{"formula": "rhombohedral ordered Ga0.25Al0.75P0.25Sb0.75", "sg": "R3m", "xc": "PET-OMat-S (machine-learned potential)", "unit cell volume (hexagonal axes) [Å³]": 670.1, "number of atoms in the cell": 24, "volume per atom [Å³]": 27.92}
{"formula": "orthorhombic Nb3CAs", "sg": "Cmcm", "xc": "PET-MAD-S 1.6 (machine-learned potential)", "unit cell volume [Å³]": 295.8, "number of formula units Z": 4}
{"formula": "4Hb-tantalum disulphide", "sg": "P63/mmc", "xc": "optB88-vdW", "unit cell volume [Å³]": 233.4, "number of atoms in the cell": 12, "volume per atom [Å³]": 19.45}
{"formula": "orthorhombic ordered Sr0.75Ca0.25S", "sg": "Cmmm", "xc": "GAM", "unit cell volume [Å³]": 434.3, "number of atoms in the cell": 16}
{"formula": "orthorhombic VMnCoPt", "sg": "Pmmm", "xc": "r²SCAN", "remark": "doubtful", "unit cell volume (Z = 1) [Å³]": 53.44, "volume per atom [Å³]": 13.36}
{"formula": "tetragonal BaSc4Os2SnGe", "sg": "P4/nmm", "xc": "r²SCAN", "unit cell volume [Å³]": 403.4, "number of atoms in the cell": 18}
{"formula": "monoclinic Rb2TiW3O12", "sg": "C2", "xc": "r²SCAN", "unit cell volume [Å³]": 542.9, "number of formula units Z": 2}
{"formula": "monoclinic Ba3Sr3Ir3Al2Ga", "sg": "Cm", "xc": "PET-OMat-S (machine-learned potential)", "unit cell volume [Å³]": 833.3, "number of formula units Z": 2, "volume per atom [Å³]": 34.72}
{"formula": "monoclinic La7Se10", "sg": "Cc", "xc": "r²SCAN", "unit cell volume [Å³]": 3792, "number of formula units Z": 8}
{"formula": "orthorhombic Mg3Pd3Ga2", "sg": "Cmcm", "xc": "GGA-PBEsol", "unit cell volume (32 atoms) [Å³]": 538.4, "volume per atom [Å³]": 16.83}
{"formula": "orthorhombic TiNb5Co4Ni2", "sg": "Imm2", "xc": "PET-OMat-S (machine-learned potential)", "unit cell volume [Å³]": 340.3, "number of atoms in the cell": 24}
{"formula": "trigonal ordered Ga0.5Al0.5P0.75As0.25", "sg": "P3m1", "xc": "r2SCAN+D4", "unit cell volume (8 atoms) [Å³]": 166.1}